crystal & symmetry & functional & bulk modulus B [GPa] \\
\hline
SrMg$_2$PAs & P3m1 & PET-MAD-S 1.6 (machine-learned potential) & 50 \\
Lu2BrClI4 & Pm & PET-OMat-S+D3(BJ) (machine-learned potential) & 15 \\
Ti$_2$Mn$_3$Si & P6$_3$/mmc & DFT (r2SCAN) & 107 \\
Zr$_2$B$_2$N & R$\bar{3}$m & DFT (PBEsol) & 256 \\